DFT results

When Bi2CuScS5 (bismuth copper scandium sulfide) in Cmc21 is calculated with hybrid DFT (HSE06), the calculated E_g (direct) is 1.68 eV, the calculated band gap including spin-orbit coupling is 1.32 eV and the calculated minimum direct band gap with spin-orbit coupling is 1.32 eV.
When C12H14N2S6 in P-1 is calculated with r2SCAN+rVV10, the calculated E_g (direct) is 1.07 eV.
When silver(II) trifluoromethanesulfonate (AgC2S2O6F6) in P-1 is calculated with r2SCAN+rVV10, the calculated E_g (direct) is 0.83 eV.
We ran hybrid DFT (HSE06) on FrHgF5 in Imma and found that its calculated E_g (direct) is 0.84 eV.
When Na2CaUCl8 (sodium calcium uranium chloride) in P2/m is calculated with hybrid DFT (HSE06), the calculated E_g (direct) is 3.26 eV.
When CsRbTlCl3 in P21/m is calculated with hybrid DFT (HSE06), the calculated E_g (direct) is 4.39 eV, the calculated band gap including spin-orbit coupling is 4.20 eV and the calculated minimum direct band gap with spin-orbit coupling is 4.22 eV.
We ran hybrid DFT (HSE06) on Rb2RuBr6 (rubidium ruthenium bromide) in Fm-3m and found that its calculated E_g (direct) is 1.62 eV.
When RbK2Br3 in Immm is calculated with hybrid DFT (HSE06), the calculated E_g (direct) is 5.61 eV, the calculated band gap including spin-orbit coupling is 5.44 eV and the calculated minimum direct band gap with spin-orbit coupling is 5.44 eV.
We ran hybrid DFT (HSE06) on CaGeN2 in I-42d and found that its calculated E_g (direct) is 4.03 eV and its calculated band gap including spin-orbit coupling is 4.03 eV.
When V6O7F5 in P1 is calculated with r2SCAN+U, the calculated E_g (direct) is 0.10 eV.
When SrAgVO4 in P21/m is calculated with DFT (r2SCAN), the calculated E_g (direct) is 2.90 eV.
We ran hybrid DFT (HSE06) on MnInWO6 (manganese indium tungsten oxide) in P42nm and found that its calculated E_g (direct) is 2.39 eV and its calculated band gap including spin-orbit coupling is 2.34 eV.
We ran HSE06+D3 on RbGaTe2 (rubidium gallium telluride) in I-42d and found that its calculated E_g (direct) is 2.13 eV, its calculated band gap including spin-orbit coupling is 1.96 eV, its crystal density is 4.91 g/cc and its energy relative to competing phases is 64 meV per atom.
When Li2CaHfF8 in I-4 is calculated with GW (G₀W₀@r2SCAN), the calculated E_g (direct) is 12.07 eV, the spectral weight of the quasiparticle peak at the VBM is 0.81, the renormalisation factor Z at the conduction-band minimum is 0.85, the calculated band gap including spin-orbit coupling is 12.01 eV and the calculated minimum direct band gap with spin-orbit coupling is 12.05 eV.
We ran hybrid DFT (HSE06) on In3GaN4 (indium gallium nitride) in Cm and found that its calculated E_g (direct) is 1.01 eV and its calculated band gap including spin-orbit coupling is 1.01 eV.
When Ag3AuO2 in R-3m is calculated with hybrid DFT (HSE06), the calculated E_g (direct) is 1.61 eV, the calculated band gap including spin-orbit coupling is 1.62 eV and the calculated minimum direct band gap with spin-orbit coupling is 1.68 eV.
When Cs2TcCl4F2 in C2/m is calculated with hybrid DFT (HSE06), the calculated E_g (direct) is 3.31 eV.
We ran DFT (r2SCAN) on Ag3AuSeS in I213 and found that its calculated E_g (direct) is 0.49 eV and its calculated band gap including spin-orbit coupling is 0.51 eV.
When Li3Pb2PaSe6 in C2/m is calculated with hybrid DFT (HSE06), the calculated E_g (direct) is 2.08 eV, the calculated band gap including spin-orbit coupling is 1.83 eV and the calculated minimum direct band gap with spin-orbit coupling is 1.90 eV.
When C15H13ClN2S in P-1 is calculated with hybrid DFT (HSE06), the calculated E_g (direct) is 3.63 eV and the calculated band gap including spin-orbit coupling is 3.63 eV.
We ran hybrid DFT (HSE06) on Cs2LuP2S7 in C2 and found that its calculated E_g (direct) is 3.35 eV and its calculated band gap including spin-orbit coupling is 3.32 eV.
We ran hybrid DFT (HSE06) on Li2MnCl5 in Cm and found that its calculated E_g (direct) is 2.53 eV.
We ran hybrid DFT (HSE06) on AtBrIn in Cm and found that its calculated E_g (direct) is 3.07 eV, its calculated band gap including spin-orbit coupling is 2.35 eV and its calculated minimum direct band gap with spin-orbit coupling is 2.66 eV.
When NiO4Sb in Imma is calculated with hybrid DFT (HSE06), the calculated E_g (direct) is 2.65 eV and the calculated band gap including spin-orbit coupling is 2.31 eV.
When ZrO(CO3) in P21/c is calculated with r2SCAN+rVV10, the calculated E_g (direct) is 4.26 eV.
When CsBrO4 in I41/amd is calculated with hybrid DFT (HSE06), the calculated E_g (direct) is 5.61 eV.
When CoKO6Te in P312 is calculated with hybrid DFT (HSE06), the calculated E_g (direct) is 2.18 eV and the calculated band gap including spin-orbit coupling is 2.10 eV.
When goosecreekite (CaAl2Si6O16·5H2O) is calculated with hybrid DFT (HSE06), the calculated E_g (direct) is 7.12 eV and the calculated band gap including spin-orbit coupling is 7.09 eV.
When CaTi3O7 (calcium titanium oxide) in Pnma is calculated with DFT (r2SCAN), the calculated E_g (direct) is 3.32 eV.
We ran hybrid DFT (HSE06) on AlCuSeTe in I212121 and found that its calculated E_g (direct) is 1.83 eV, its calculated band gap including spin-orbit coupling is 1.68 eV and its calculated minimum direct band gap with spin-orbit coupling is 1.68 eV.
We ran hybrid DFT (HSE06) on strontium magnesium diphosphate (SrMgP2O7) in P21/c and found that its calculated E_g (direct) is 7.39 eV.
We ran DFT (r2SCAN) on Cs3RbMg2Pb2 in Pm and found that its calculated E_g (direct) is 0.35 eV and its calculated band gap including spin-orbit coupling is 0.20 eV.